Calculations on monoclinic AgLaZn (C2/m) with r2SCAN yield a shear modulus G of 15.1 GPa, a modulus of elasticity in tension of 41.8 GPa, a Poisson coefficient of 0.38, a theoretical density of 7.41 g/cm3, a B of 55.7 GPa and a universal elastic anisotropy (AU) of 0.78. Calculations on Li2HgSiTe4 (I-42m) with r2SCAN+rVV10 yield a shear modulus G of 12 GPa and a modulus of elasticity in tension of 32 GPa. With r2SCAN, we obtain for tetragonal AlFe₇ (I4/mmm) a shear modulus G of 69 GPa. Experiment gives Al4O8Si (mullite, Pbam) a bulk modulus of 166.5 GPa (single crystal, 298 K, derived from single-crystal elastic constants, resonant ultrasound spectroscopy). Experiment gives Al4O8Si (mullite, orthorhombic, Pbam) a density of 3.124 g/cm³ (298 K). With r2SCAN, we obtain for monoclinic Al₄O₈Si (C2/m) a shear modulus G of 119 GPa, a modulus of elasticity in tension of 300 GPa, a Poisson coefficient of 0.25, a theoretical density of 3.55 g/cm3, a B of 196 GPa and a universal elastic anisotropy (AU) of 0.50. With r2SCAN+U, we obtain for monoclinic Ag₃Ni₃O₈Te (C2/m) a shear modulus G of 30.0 GPa, a modulus of elasticity in tension of 82.9 GPa, a Poisson coefficient of 0.38, a theoretical density of 6.43 g/cm3, a B of 111 GPa and a universal elastic anisotropy (AU) of 16. With r2SCAN, we obtain for SrCaAg2 (Amm2) a shear modulus G of 15.2 GPa, a modulus of elasticity in tension of 39.7 GPa, a Poisson coefficient of 0.30, a theoretical density of 4.87 g/cm3, a B of 33.3 GPa and a universal elastic anisotropy (AU) of 0.37. Calculations on cubic Se₄TaTl₃ (I4̄3m) with r2SCAN+rVV10 yield a shear modulus G of 7.7 GPa, a modulus of elasticity in tension of 21.0 GPa, a Poisson coefficient of 0.36, a theoretical density of 7.55 g/cm3, a B of 25.9 GPa and a universal elastic anisotropy (AU) of 3.9. With r2SCAN+rVV10, we obtain for triclinic C₃₄H₂₄N₆O₁₀Zn₂ (P1̄) a shear modulus G of 5.3 GPa, a modulus of elasticity in tension of 14.5 GPa, a Poisson coefficient of 0.37, a theoretical density of 1.79 g/cm3, a B of 14.3 GPa and a universal elastic anisotropy (AU) of 9.7. With PBEsol, we obtain for Nb3Ga (Cmcm) a shear modulus G of 68 GPa and a modulus of elasticity in tension of 180 GPa. Calculations on tetragonal AsF₂OSbSr₂Ti₂ (I4mm) with r2SCAN yield a shear modulus G of 45.2 GPa, a modulus of elasticity in tension of 113 GPa, a Poisson coefficient of 0.25, a theoretical density of 5.14 g/cm3, a B of 71.5 GPa and a universal elastic anisotropy (AU) of 0.41. With r2SCAN, we obtain for GaIrO4 (I41md) a shear modulus G of 106 GPa, a modulus of elasticity in tension of 277 GPa, a Poisson coefficient of 0.31, a theoretical density of 8.75 g/cm3, a B of 239 GPa and a universal elastic anisotropy (AU) of 1.7. With r2SCAN+rVV10, we obtain for rhombohedral AsSiTe₃ (R3̄) a shear modulus G of 16 GPa and a modulus of elasticity in tension of 41 GPa. With r2SCAN+rVV10, we obtain for Rb2Li2ZrTe4 (C222) a shear modulus G of 9.3 GPa, a modulus of elasticity in tension of 23.3 GPa, a Poisson coefficient of 0.26, a theoretical density of 4.13 g/cm3, a B of 15.9 GPa and a universal elastic anisotropy (AU) of 0.19. Calculations on orthorhombic GeSe₂Sn (Pmc2₁) with r2SCAN+rVV10 yield a shear modulus G of 21 GPa and a modulus of elasticity in tension of 50 GPa. With r2SCAN, we obtain for orthorhombic Al₂LuNi (Cmcm) a shear modulus G of 70 GPa and a modulus of elasticity in tension of 173 GPa. Calculations on tetragonal Al₂Au₂Ba₂O₅Sr (I4/mmm) with r2SCAN yield a shear modulus G of 44 GPa and a modulus of elasticity in tension of 115 GPa. Calculations on trigonal AlFeO₆Te (P3̄1c) with r2SCAN+U yield a shear modulus G of 108 GPa and a modulus of elasticity in tension of 274 GPa. With r2SCAN, we obtain for Hf6Co23 (Fm-3m) a shear modulus G of 92.8 GPa, a modulus of elasticity in tension of 238 GPa, a Poisson coefficient of 0.28, a theoretical density of 10.8 g/cm3, a B of 181 GPa and a universal elastic anisotropy (AU) of 0.22. With r2SCAN, we obtain for PuMnAl2 (Cmcm) a shear modulus G of 43 GPa and a modulus of elasticity in tension of 108 GPa. With r2SCAN, we obtain for orthorhombic B₄Mo₂V (Immm) a shear modulus G of 217 GPa, a modulus of elasticity in tension of 528 GPa, a Poisson coefficient of 0.21, a theoretical density of 7.34 g/cm3, a B of 307 GPa and a universal elastic anisotropy (AU) of 0.11. With r2SCAN, we obtain for trigonal Ir₂NiO₆ (P321) a shear modulus G of 117 GPa and a modulus of elasticity in tension of 303 GPa. Calculations on tetragonal CoRh (P4/mmm) with r2SCAN yield a shear modulus G of 95.1 GPa, a modulus of elasticity in tension of 250 GPa, a Poisson coefficient of 0.31, a theoretical density of 10.5 g/cm3, a B of 224 GPa and a universal elastic anisotropy (AU) of 1.7. With r2SCAN, we obtain for orthorhombic Au₂Mg₇Pt₂ (Imm2) a shear modulus G of 30 GPa and a modulus of elasticity in tension of 80 GPa. With r2SCAN, we obtain for Rh2TiAl (I4/mmm) a shear modulus G of 99 GPa and a modulus of elasticity in tension of 256 GPa. With r2SCAN, we obtain for tetragonal AsCa₂Ga₃Pt₄ (P4̄m2) a shear modulus G of 31.0 GPa, a modulus of elasticity in tension of 85.5 GPa, a Poisson coefficient of 0.38, a theoretical density of 10.2 g/cm3, a B of 117 GPa and a universal elastic anisotropy (AU) of 0.59. With r2SCAN, we obtain for Mg17Ga12 (I-43m) a shear modulus G of 20.8 GPa, a modulus of elasticity in tension of 55.0 GPa, a Poisson coefficient of 0.32, a theoretical density of 3.72 g/cm3, a B of 51.3 GPa and a universal elastic anisotropy (AU) of 0.32. With r2SCAN, we obtain for ZnInAsSe (R3m) a shear modulus G of 28 GPa and a modulus of elasticity in tension of 72 GPa. Calculations on hexagonal AuCa₃Ge₂Sn₃ (P6̄2m) with r2SCAN yield a shear modulus G of 10.4 GPa, a modulus of elasticity in tension of 29.4 GPa, a Poisson coefficient of 0.41, a theoretical density of 6.13 g/cm3, a B of 56.4 GPa and a universal elastic anisotropy (AU) of 11. In experiments on AlTi (P4/mmm), the shear modulus is 58.5 GPa (single crystal, relaxed, resolved on {111}<11-2> slip system, from measured elastic constants), the Young's modulus is 176 GPa and the density is 3.9 g/cm³. In experiments on AlTi (γ, P4/mmm), the Poisson's ratio is 0.238 and the bulk modulus is 110 GPa (298 K). Calculations on orthorhombic AlTi (Cmcm) with r2SCAN yield a shear modulus G of 65.4 GPa, a modulus of elasticity in tension of 166 GPa, a Poisson coefficient of 0.27, a theoretical density of 3.80 g/cm3, a B of 122 GPa and a universal elastic anisotropy (AU) of 1.2. With r2SCAN+rVV10, we obtain for monoclinic BaBi₂CuPt (P2₁/m) a shear modulus G of 23.7 GPa, a modulus of elasticity in tension of 63.8 GPa, a Poisson coefficient of 0.35, a theoretical density of 10.6 g/cm3 and a B of 69.4 GPa. With r2SCAN, we obtain for hexagonal RbSc₃Se₄ (P6₃/mmc) a shear modulus G of 32 GPa and a modulus of elasticity in tension of 82 GPa. Calculations on tetragonal Ni₂ScSi₃ (I4/mmm) with r2SCAN yield a shear modulus G of 83 GPa and a modulus of elasticity in tension of 211 GPa.